Simulation summary

RbBaZrNbO6 (space group P4/nmm) by r²SCAN -> conventional cell volume (20 atoms) 281.6 Å³, volume per atom 14.08 Å³
TmAgP2Se6 (space group P-31c) by r2SCAN+rVV10 -> conventional cell volume (20 atoms) 501.2 Å³
Fe3SSe2 (space group P-3m1) by SevenNet-l3i5 (machine-learned potential) -> conventional cell volume (Z = 2) 171.3 Å³, volume per atom 14.27 Å³
rock salt zirconium(III) nitride (space group Fm-3m) by r²SCAN -> conventional cell volume (Z = 4) 96.48 Å³, volume per atom 12.06 Å³